We ran r2SCAN on Hf3MoN4 [P-6m2, No. 187] and found that its lowest optical phonon at the zone centre (negative if imaginary) is 63.03 cm⁻¹.
We ran r2SCAN on BaBeSi [P63/mmc] and found that its net moment is 0.00 μB/atom.
When elpasolite Cs2NaNpCl6 is calculated with r2SCAN+rVV10, the density is 3.87 g/cm³ and the cohesive energy is 3.95 eV/atom.
We ran r2SCANh on KNiCl3 [Imma, No. 74] and found that its net moment is 0.00 μB/atom.